We ran r²SCAN on La2Ru3 (space group No. 43) and found that its mean Bader charge (La) is 1.32 e and its mean Bader charge (Ru) is -0.88 e. When ilmenite-type MgGeO3 is calculated with r²SCAN, the magnetic moment is 0.00 μB/atom.